LaRuCuGa2 (P4/nmm)
functional: DFT (r2SCAN)
ratio of absorption cross-section to particle volume for a small sphere suspended in water at wavelengths of 400 to 700 nm: 20 μm²/μm³
ratio of absorption cross-section to particle volume for a small sphere suspended in water at wavelengths of 700 to 1350 nm: 4.9 μm²/μm³

Sr2NF (Fd-3m)
functional: DFT (r2SCAN)
closest Sr–N contact distance: 2.57 Å
closest Sr–F contact distance: 2.76 Å

ScAg2Al3 (P6/mmm)
functional: hybrid DFT (HSE06)
volume per atom: 18.0 Å^3/atom

Mo2SnSe6 (Cm)
functional: DFT-LDA
theoretical band-gap energy: 0.00 eV

BaYSi4N7 (P63mc)
functional: DFT (r2SCAN)
electron occupation of the 2p subshell per nitrogen atom: 4.5
VBM-referenced center of mass of the occupied N 2p partial DOS: -3.16 eV

ScGeMoO6 (P4_2nm)
functional: hybrid DFT (HSE06)
theoretical E_g (direct): 2.40 eV

RbAu(SeO4)2 (C2/m), electrons
functional: r²SCAN + SOC
thermoelectric power (TEP) at 300 K with doping of 1e+18 per cubic centimetre: -718 μV/K
thermoelectric power (TEP) at 300 K with doping of 1e+19 per cubic centimetre: -519 μV/K
thermoelectric power (TEP) at 300 K with doping of 1e+20 per cubic centimetre: -321 μV/K
thermoelectric power (TEP) at 300 K with doping of 1e+21 per cubic centimetre: -118 μV/K

Fe3Ni2Ir (Cmmm)
functional: DFT (r2SCAN)
PDOS(E_F) of iron 3d orbitals per eV per atom of Fe: 0.69
PDOS(E_F) of nickel 3d orbitals per eV per atom of Ni: 0.46
PDOS(E_F) of iridium 5d orbitals per eV per atom of Ir: 0.90